Simulation summary

BaB₂ZrO₆ (R3̄) | LAK | cell volume (hexagonal axes, Z = 3): 401.0 Å³
PbZrO₂Se (P4/mmm) | LDA | volume of the conventional unit cell (5 atoms): 91.09 Å³ | volume per atom: 18.22 Å³
Fe2P-type Pt₂Ge | rVV10 | cell volume V: 147.9 Å³ | number of formula units Z: 3
TaSe₂Cl₂ (P1̄) | r²SCAN+rVV10 | volume of the unit cell (10 atoms): 236.5 Å³
Al₈Se₅S₃ (Cm) | PET-OMat-S+D3(BJ) (machine-learned potential) | unit cell volume: 749.4 Å³ | number of atoms in the cell: 32 | volume per atom: 23.42 Å³
BaPtSi₃ (I4mm) | GGA-PBE | unit-cell volume: 198.9 Å³ | number of formula units Z: 2 | volume per atom: 19.89 Å³
Pb₃Hg₂S₅ (C2/m) | r²SCAN | unit cell volume (Z = 2): 488.8 Å³ | volume per atom: 24.44 Å³
LiTcO₂F₄ (P4̄2₁m) | r²SCAN+rVV10 | unit cell volume (16 atoms): 186.2 Å³